{"compound": "BaPt4Sb12", "space_group": "Im-3", "method": "a learned potential, at 300 K with vibrations, on a structure that the potential relaxed and DFT didn't", "mean atomic volume at room temperature from a machine-learned force field with lattice vibrations [Å³/atom]": 25.48}
{"compound": "Na2SiO3", "space_group": "Cmc2_1", "method": "r2SCANh", "magnetic moment [μB per atom]": 0.00}